Computed values

We ran DFT-r2SCAN on LiMgPt3Zn (P4mm) and found that its cell volume V (Z = 1) is 84.78 Å³.